crystal; space group; system; functional; remark; result
Bi3InS6; R3m; -; a photodiode's simulation (drift-diffusion, with HSE06's gap and AMSET on r²SCAN's bands); -; "photodiode bandwidth 10.12 GHz; bandwidth-efficiency product 10.12 GHz; saturation current density 3236.7 A/cm²"
hexagonal GaTe; P63/mmc; -; a photodiode's simulation (drift-diffusion, with HSE06's gap and AMSET on r²SCAN's bands); -; "photodiode bandwidth 31.22 GHz; bandwidth-efficiency product 18.53 GHz; saturation current density 3664.9 A/cm²"
Cu3HgI3; C2/m; -; a photodiode's simulation (drift-diffusion, with HSE06's gap and AMSET on r²SCAN's bands); -; "photodiode bandwidth 2.74 GHz; bandwidth-efficiency product 2.74 GHz; saturation current density 103.3 A/cm²; quantum efficiency at 355 nm 100 %"
Ba2Pd(AsO4)2; C2/m; -; a photodiode's simulation (drift-diffusion, with HSE06's gap and AMSET on r²SCAN's bands); -; "photodiode bandwidth 0.08 GHz; bandwidth-efficiency product 0.07 GHz; saturation current density 15.1 A/cm²; quantum efficiency at 248 nm 80 %"
HgIn2O4; Fd-3m; wavelength: 355, thickness: 2000, diameter: 50, bias: 3, gap: HSE06, bands: semilocal, hole mobility: 20; a photodiode's simulation (drift-diffusion from r²SCAN and HSE06, with an input set by hand); with an input set by hand; "photodiode bandwidth 9.36 GHz; quantum efficiency at 355 nm 100 %; bandwidth-efficiency product 9.36 GHz; saturation current density 547.9 A/cm²"